Calculated properties

BaGa2Se4 (Cccm, no. 66) / DFT-PBE / volume of the unit cell: 843.6 Å³ / number of atoms in the cell: 28
SrPb2Se3 (P-3m1, no. 164) / DFT-PBEsol / volume of the unit cell (6 atoms): 174.4 Å³
CO2 (Pbcn, no. 60) / BEEF-vdW / volume of the unit cell (12 atoms): 196.0 Å³
Bi2RuFeO6 (R3, no. 146) / DFT-PBE / volume of the unit cell (hexagonal axes, Z = 3): 385.4 Å³ / volume per atom: 12.85 Å³
NiSn2 (Fm-3m, no. 225) / DFT-HSE06 / volume of the unit cell: 239.0 Å³ / number of atoms in the cell: 12
inverse perovskite Ti3InC / PET-OMat-S (machine-learned potential) / volume of the unit cell: 76.57 Å³ / number of atoms in the cell: 5
ScSbSe (I4/mmm) / SevenNet-0 (machine-learned potential) / volume of the unit cell: 276.4 Å³ / number of formula units Z: 4 / volume per atom: 23.03 Å³
rhombohedral GaF3 / DFT-r2SCAN / volume of the unit cell (hexagonal axes, Z = 6): 276.5 Å³ / volume per atom: 11.52 Å³
Ca2NiGa3 (Cm, no. 8) / DFT-r2SCAN / volume of the unit cell: 238.0 Å³ / number of atoms in the cell: 12 / volume per atom: 19.83 Å³
InS (Pnnm, no. 58) / DFT-r2SCAN / volume of the unit cell (8 atoms): 198.7 Å³
Sr2ZrPdO6 (Fm-3m, no. 225) / DFT-r2SCAN / volume of the unit cell (40 atoms): 522.2 Å³
MgZn2Ge3As6 (C2, no. 5) / HSE12s / volume of the unit cell (24 atoms): 559.9 Å³
As2SeSBr2 (Pm, no. 6) / BEEF-vdW / volume of the unit cell: 174.9 Å³ / number of formula units Z: 1
KGaCr2O8 (C2/m, no. 12) / DFT-r2SCAN / volume of the unit cell: 354.7 Å³ / number of atoms in the cell: 24
LiMgIn2 (F-43m, no. 216) / DFT-PBEsol / volume of the unit cell: 350.5 Å³ / number of formula units Z: 4
NbMoO5 (I4mm, no. 107) / DFT-PBEsol / volume of the unit cell (Z = 2): 253.4 Å³
LiGeP2 (I-42d, no. 122) / DFT-r2SCAN / volume of the unit cell: 331.3 Å³ / number of atoms in the cell: 16
Eu2Ag2Pb (P4_2/mnm, no. 136) / PBE+U / volume of the unit cell (10 atoms): 292.1 Å³ / volume per atom: 29.21 Å³
SnGeN2 (Ima2, no. 46) / SevenNet-l3i5 (machine-learned potential) / volume of the unit cell: 233.5 Å³ / number of formula units Z: 4
huntite-type DyFe3B4O12 (R32, no. 155) / PBE+U / volume of the unit cell (hexagonal axes, 60 atoms): 613.8 Å³ / volume per atom: 10.23 Å³
In2Ga2Se3Te (Cm) / HSE06+D3(BJ) / volume of the unit cell: 433.7 Å³ / number of atoms in the cell: 16 / volume per atom: 27.10 Å³
Sc2Se3 (Fddd) / DFT-PBEsol / volume of the unit cell: 1854 Å³ / number of formula units Z: 16
AmTaF7 (P21/m) / DFT-r2SCAN / volume of the unit cell: 236.7 Å³ / number of atoms in the cell: 18
K2Ta3S6 (P6_3/mcm, no. 193) / DFT-r2SCAN / volume of the unit cell: 472.8 Å³ / number of formula units Z: 2